Simulation summary

orthorhombic MnV₂WO₈ in Cmmm by DFT-PBEsol -> unit cell volume (24 atoms) 242.4 Å³
hexagonal PtAgZn₆ in P6̄m2 by DFT-PBEsol -> unit cell volume 112.8 Å³, number of atoms in the cell 8
monoclinic Ni₈Si₂B in C2/m by DFT (r2SCAN) -> unit cell volume (22 atoms) 225.3 Å³
thiogallate-type cadmium aluminum sulfide by DFT (r2SCAN) -> unit cell volume (14 atoms) 317.7 Å³
rhombohedral ordered Cd₀.₄Hg₀.₆Se in R3m by PBEsol+D3(BJ) -> unit cell volume (hexagonal axes, 30 atoms) 839.9 Å³
KNi5SiAs2 in P4/mmm by DFT (r2SCAN) -> unit cell volume 137.5 Å³, number of atoms in the cell 9, volume per atom 15.28 Å³
orthorhombic WTiO₄ in Pnc2 by RPBE -> unit cell volume (Z = 2) 134.6 Å³
wurtzite SiGe by DFT (LDA) -> unit cell volume 82.28 Å³, number of formula units Z 2
brownmillerite Sr₂In₂O₅ by HSEsol -> unit cell volume 544.3 Å³, number of formula units Z 4, volume per atom 15.12 Å³
monoclinic ordered Nb₀.₅Ta₀.₅Ga₃ in C2/m by DFT-PBEsol -> unit cell volume (16 atoms) 248.7 Å³, volume per atom 15.55 Å³
Cs2CaBr4 in I4/mmm by r2SCAN+rVV10 -> unit cell volume 563.9 Å³, number of formula units Z 2
orthorhombic CaZnH₄ in Cmmm by SevenNet-l3i5 (machine-learned potential) (remark: doubtful: it relaxed to a cell whose proportions differ from the given one's by over 8%) -> unit cell volume (Z = 2) 135.5 Å³
La8Ru3I2Cl2 in C2/m by r2SCAN+rVV10 -> unit cell volume 935.4 Å³, number of formula units Z 2, volume per atom 31.18 Å³
hexagonal NiAl₆Ge₂ in P6̄2m by DFT (r2SCAN) -> unit cell volume 142.9 Å³, number of atoms in the cell 9
monoclinic Ga₅AlP₂NAs₃ in Pm by GFN1-xTB (tight binding) -> unit cell volume (Z = 1) 253.4 Å³
VIr2Zn in P4/mmm by MACE-MPA-0 (machine-learned potential) -> unit cell volume (Z = 1) 56.17 Å³
monoclinic La₆As₂SbP₃ in C2/m by DFT (r2SCAN) -> unit cell volume 713.9 Å³, number of atoms in the cell 24, volume per atom 29.75 Å³
monoclinic TlRuBrF₅ in P2₁/m by r2SCAN+rVV10 -> unit cell volume 271.5 Å³, number of atoms in the cell 16, volume per atom 16.97 Å³
Hg2SnF6 in P-31m by SevenNet-0 (machine-learned potential) -> unit cell volume 158.6 Å³, number of atoms in the cell 9
As4S10 in R3c by DFT (r2SCAN) -> unit cell volume (hexagonal axes) 2701 Å³, number of atoms in the cell 84, volume per atom 32.16 Å³
tetragonal TaSbO₅ in I4mm by DFT-PBE -> unit cell volume (14 atoms) 267.2 Å³
Ag2CuNbSe4 in P-42m by vdW-DF-cx -> unit cell volume 206.9 Å³, number of atoms in the cell 8, volume per atom 25.86 Å³
monoclinic Sr₂CuAgZn in Cm by BEEF-vdW -> unit cell volume 271.5 Å³, number of atoms in the cell 10
monoclinic Pd₈AgGa₂ in C2/m by PET-OMAD-S (machine-learned potential) -> unit cell volume 321.6 Å³, number of atoms in the cell 22, volume per atom 14.62 Å³
rhombohedral lanthanum orthochromite by MACE-MPA-0 (machine-learned potential) -> unit cell volume (hexagonal axes, 30 atoms) 368.5 Å³
rhombohedral CsB₂NbO₆ in R3̄m by MACE-MPA-0 (machine-learned potential) -> unit cell volume (hexagonal axes, Z = 3) 446.5 Å³
orthorhombic Zr₂P₂TeSe in Imm2 by DFT-PBEsol -> unit cell volume 237.4 Å³, number of formula units Z 2
trigonal Li₂BaMgAsPO₈ in P3 by MACE-MPA-0 (machine-learned potential) -> unit cell volume 168.4 Å³, number of atoms in the cell 14
triclinic Lu₆PtI₁₀ in P1̄ by r2SCAN+rVV10 -> unit cell volume 599.2 Å³, number of formula units Z 1
spinel lithium orthomolybdate by DFT-PBEsol -> unit cell volume 592.5 Å³, number of atoms in the cell 56, volume per atom 10.58 Å³
hexagonal TiGaAl in P6̄m2 by MS1 -> unit cell volume (Z = 1) 47.34 Å³, volume per atom 15.78 Å³
orthorhombic ErMo₃ in Pmc2₁ by DFT (r2SCAN) -> unit cell volume (72 atoms) 1369 Å³, volume per atom 19.02 Å³